Task: estimate the MACE-MPA-0 (machine-learned potential) result for MnPd3Ag4 (Immm).
Answer: unit-cell volume (16 atoms) 265.2 Å³

Q: What does DFT (r2SCAN) give for trigonal YZrSnC (P-3m1, trigonal)?
A: The unit-cell volume is 160.7 Å³, the number of atoms in the cell is 8 and the volume per atom is 20.09 Å³.

Task: estimate the DFT (PBEsol) result for orthorhombic ScAgSe2 (P2_12_12_1, orthorhombic).
Answer: unit-cell volume 340.7 Å³, number of atoms in the cell 16 and volume per atom 21.30 Å³

Task: estimate the rVV10 result for orthorhombic zirconium dichloride (Fmm2, orthorhombic).
Answer: unit-cell volume (Z = 4) 265.4 Å³ and volume per atom 22.12 Å³

Task: estimate the DFT (PBE) result for hexagonal LiSc3Mg3Si2 (P-62m, hexagonal).
Answer: unit-cell volume (9 atoms) 175.0 Å³

Task: estimate the DFT (r2SCAN) result for Sc3RhGa3Ge2 (P-62m).
Answer: unit-cell volume 155.0 Å³ and number of formula units Z 1

Task: estimate the hybrid DFT (HSE06) result for MgB2O4 (Pbcn).
Answer: unit-cell volume 277.2 Å³ and number of formula units Z 4

Task: estimate the DFT (r2SCAN) result for tetragonal TaNb14V (P4/mmm, tetragonal).
Answer: unit-cell volume 285.6 Å³, number of formula units Z 1 and volume per atom 17.85 Å³

Task: estimate the DFT (r2SCAN) result for Zr3Ir (Pm-3n).
Answer: unit-cell volume (8 atoms) 157.9 Å³

Q: What does DFT (r2SCAN) give for hexagonal ThZr2B6 (P6/mmm, hexagonal)?
A: The unit-cell volume is 101.9 Å³ and the number of formula units Z is 1.

Q: What does hybrid DFT (HSE06) give for cubic LiBa4B3N6 (Im-3m, cubic)?
A: The unit-cell volume (Z = 2) is 482.3 Å³.

Task: estimate the MACE-MPA-0 (machine-learned potential) result for tetragonal Be2STe (I-42d, tetragonal).
Answer: unit-cell volume 301.3 Å³ and number of formula units Z 4

Q: What does DFT (r2SCAN) give for orthorhombic PaTi2O2 (Cmmm, orthorhombic)?
A: The unit-cell volume (10 atoms) is 132.4 Å³.

Task: estimate the DFT (PBEsol) result for monoclinic Ta2AgPdAl2 (C2/m, monoclinic).
Answer: unit-cell volume 187.7 Å³, number of formula units Z 2 and volume per atom 15.64 Å³

Task: estimate the DFT (r2SCAN) result for hexagonal zirconium trihydride (P6_3/mmc, hexagonal).
Answer: unit-cell volume 60.88 Å³, number of atoms in the cell 8 and volume per atom 7.610 Å³

Task: estimate the DFT (PBEsol) result for orthorhombic Rb2AgNbS4 (Fddd, orthorhombic).
Answer: unit-cell volume (64 atoms) 1842 Å³

Q: What does SevenNet-0 (machine-learned potential) give for tetragonal LiZn2GaS4 (I-42m, tetragonal)?
A: The unit-cell volume is 322.6 Å³ and the number of atoms in the cell is 16.

Q: What does DFT (r2SCAN) give for Li2Al2Si (I41/amd)?
A: The unit-cell volume (20 atoms) is 337.8 Å³.

Task: estimate the DFT (PBEsol) result for tetragonal MnFePdNi5 (P4/mmm, tetragonal).
Answer: unit-cell volume (Z = 1) 90.67 Å³

Task: estimate the DFT (r2SCAN) result for monoclinic Cu2O(AsO4) (Pc, monoclinic).
Answer: unit-cell volume (Z = 4) 393.9 Å³

Task: estimate the DFT (r2SCAN) result for tetragonal HgGa4As4S (I-4, tetragonal).
Answer: unit-cell volume 467.0 Å³, number of formula units Z 2 and volume per atom 23.35 Å³

Task: estimate the DFT (r2SCAN) result for cubic Ni2CoSn (F-43m, cubic) (remark: doubtful).
Answer: unit-cell volume 207.5 Å³ and number of formula units Z 4

Q: What does CHGNet 0.3.0 (machine-learned potential) give for cubic titanium (Im-3m, cubic)?
A: The unit-cell volume (2 atoms) is 34.97 Å³.

Task: estimate the r²SCAN+U result for orthorhombic Fe3(BO3)2 (Pnnm, orthorhombic).
Answer: unit-cell volume (22 atoms) 218.9 Å³